First-principles data

Q: What does DFT (r2SCAN) give for FeRh5Ir2 [I4/mmm]?
A: The bulk modulus is 279 GPa.

Q: What does DFT (r2SCAN) give for Sc5Hf3N8 [R-3m]?
A: The bulk modulus is 237 GPa.

Task: estimate the DFT (r2SCAN) result for Sc3Ru2PdSn3 [P-62m].
Answer: bulk modulus 127 GPa

Q: What does DFT (r2SCAN) give for ScFeCoB2 [I-4m2]?
A: The bulk modulus is 211 GPa.

Q: What does DFT (r2SCAN) give for LiPd2Sn [Fm-3m]?
A: The bulk modulus is 120 GPa.

Q: What does DFT (r2SCAN) give for Y3Pd2Cu [P21/m]?
A: The bulk modulus is 83 GPa.

Task: estimate the DFT (r2SCAN) result for CaMg5Au6 [P2/m].
Answer: bulk modulus 82 GPa

Task: estimate the DFT (r2SCAN) result for ZnMnCr4S8 [F-43m].
Answer: bulk modulus 91 GPa

Task: estimate the hybrid DFT (HSE06) result for Ti3MoN4 [P-6m2].
Answer: bulk modulus 318 GPa

Q: What does r2SCAN+rVV10 give for Sc2BC2 [I4/mmm]?
A: The bulk modulus is 150 GPa.

Task: estimate the r2SCAN+rVV10 result for MgIn3Bi [P-1].
Answer: bulk modulus 40 GPa

Task: estimate the DFT (r2SCAN) result for Th2N2Te [I4/mmm].
Answer: bulk modulus 84 GPa